First-principles data

When xenotime-type scandium phosphate is calculated with r2SCAN+D4, the highest phonon at Γ with LO-TO splitting is 1210 cm⁻¹.